Simulation summary

| Formula | Space group | Functional | Harmonic heat capacity CV at 298 K (r2SCAN) [J/(mol K)] | experiment |
|---|---|---|---|---|
| RuS2 | Pnnm | r²SCAN, harmonic, at constant volume | 62.4 | RuS2 (pyrite type, Pa-3): heat capacity = 62.2 J/(mol K) (298 K) |